Computed values

HSE06 hybrid DFT run on TiAlRbO₄ (space group Pna2₁) finished: calculated direct band gap = 6.15 eV, calculated electronic band gap Eg with SOC included = 6.15 eV
r2SCANh run on TiAlBiCaO₆ (space group Pc) finished: calculated direct band gap = 3.77 eV, calculated electronic band gap Eg with SOC included = 3.16 eV, D_calc = 6.40 g/cm³, E_compound − E_competing phases = 44 meV/atom
HSE06 hybrid DFT run on Cd₂HgSe₃ (space group Cc) finished: calculated direct band gap = 0.93 eV, calculated electronic band gap Eg with SOC included = 0.81 eV, calculated smallest direct gap including spin–orbit coupling (SOC) = 0.81 eV
r2SCAN meta-GGA run on rubidium ditungstate (space group Pbam) finished: calculated direct band gap = 3.26 eV, calculated electronic band gap Eg with SOC included = 2.38 eV